{"compound": "RbLi2CuS2", "space_group": "I4/mmm", "method": "HSE06+BSE", "lowest direct exciton binding energy [eV]": 0.891, "energy of the lowest optically active exciton [eV]": 3.418, "n_BSE(589 nm)": 2.227}